DFT results

Calculations on a V_{As}^0 center (site 1 of 2) in tetragonal CdAs2 (cadmium diarsenide) in P4_12_12, #92 (supercell of 24 atoms, under arsenic-rich conditions) with GGA-PBEsol yield a formation energy of 1.49 eV. With LDA, we obtain for a Se_{i}^0 center in trigonal Cd5HgS4Se2 in P3m1, #156 (36-atom cell, μi = μi(pure element)) (remark: doubtful: it includes the strain energy of another functional's geometry) a formation energy of 1.09 eV. With r2SCAN+SOC, we obtain for a V_{Nb}^0 center (site 6 of 6) in orthorhombic TaNb14Ir in Cmmm, #65 (32-atom cell, μi = μi(pure element)) (remark: doubtful: it includes the strain energy of another functional's geometry) a formation energy of 3.14 eV. With r²SCAN, we obtain for a V_{Se}^0 center in monoclinic ordered AgGaSe0.5S1.5 in C2, #5 (at the Se-rich extreme) a formation energy of 2.53 eV. Calculations on a V_{Cl}^0 center in matlockite-type CaFCl (in-plane strain: +1.2% biaxial, plane: (001), cell size: 24 atoms, μi = μi(pure element)) with SevenNet-0 (machine-learned potential) yield a formation energy of 3.31 eV. With HSE06, we obtain for a V_{Ga}^0 center in hexagonal Zr2GaN in P6_3/mmc, #194 (32-atom cell, μi = μi(pure element)) (remark: doubtful: it includes the strain energy of another functional's geometry) a formation energy of 2.93 eV. Calculations on a V_{Sr}^0 center in monoclinic Sr2Pd6BSi in C2/m, #12 (30-atom cell, μi = μi(pure element)) with GGA-PBEsol yield a formation energy of 3.65 eV. With HSE06, we obtain for an As_{i}^0 center in trigonal BaSbAsO6 in P312, #149 (27-atom cell, μi = μi(pure element)) (remark: doubtful: it includes the strain energy of another functional's geometry) a formation energy of 4.78 eV.